Task: estimate the r2SCAN result for vacancy-mediated vanadium diffusion on the W sublattice in bcc W.
Answer: migration barrier for 3D diffusion 1.99 eV, energy of the highest saddle point for an impurity jump 1.64 eV, Ea for diffusion 5.71 eV, single-vacancy formation energy 3.67 eV and vacancy–solute binding energy (positive values indicate attraction) -0.05 eV

Task: estimate the r2SCAN result for migration of the Cu_Zn–V_Zn pair in zinc-blende ZnS (q = -2, unpaired electrons: 1).
Answer: migration barrier for 3D diffusion 1.29 eV and energy of the highest saddle point for an impurity jump 1.02 eV

Q: What does HSE06 give for Mo diffusing interstitially in rutile GeO2 (q = +5, unpaired electrons: 1) (remark: r2SCAN's barrier changed by +0.49 eV from the smaller supercell to the larger, so it may not be converged in the cell's size)?
A: The [0 1 0] migration barrier is 2.52 eV.

Q: What does RPA+ on r²SCAN's orbitals give for He migration by the interstitial mechanism in Si2N2O (orthorhombic, charge 0) (remark: this method missed its lab check)?
A: The [0 0 1] migration barrier is 0.24 eV.

Q: What does r²SCAN on a learned potential's paths give for Ni vacancy hopping in Ni (space group #225) (path: the easiest)?
A: The activation energy for migration is 1.15 eV.

Task: estimate the r2SCAN result for Hf migration by the interstitial mechanism in InGaAs2 (ordered zinc-blende, charge +2).
Answer: Em in the (0 0 1) plane 1.11 eV

Q: What does HSE06 on a learned potential's paths give for Zn diffusing interstitially in CdZn3Se4 (space group #215) (ion charge: 2, path: the easiest)?
A: The activation energy for migration is 0.80 eV.

Q: What does CCSD(T) embedded in RPA+ give for K diffusing interstitially in diamond-cubic Si (q = +1)?
A: The activation energy for 3D migration is 1.53 eV.